Calculated properties

r2SCAN+rVV10 run on Na2SbSe4Tm (P2/m) finished: shortest Tm–Se distance = 2.83 Å, shortest Sb–Se distance = 2.86 Å, shortest Na–Se distance = 2.97 Å
r2SCAN meta-GGA run on YSc2MgPt4 (R-3m) finished: shortest Mg–Pt distance = 2.67 Å, shortest Sc–Pt distance = 2.78 Å, shortest Y–Pt distance = 2.97 Å
r2SCAN meta-GGA run on CuTiZn6 (Amm2) finished: nearest-neighbour Zn–Zn distance = 2.56 Å, shortest Cu–Zn distance = 2.62 Å, shortest Ti–Zn distance = 2.64 Å
r2SCAN meta-GGA run on Co9Y2Zr (R-3m) finished: nearest-neighbour Co–Co distance = 2.36 Å, shortest Zr–Co distance = 2.84 Å, shortest Y–Co distance = 2.88 Å